[r2SCAN] rhombohedral Ca2Ni3Sn (space group R-3m): (ρλ)_max (worst transport axis) = 18.9 ×10⁻¹⁶ Ω m²
[HSE06] BaNbF6 (space group C2/m): calculated Eg (direct) = 2.29 eV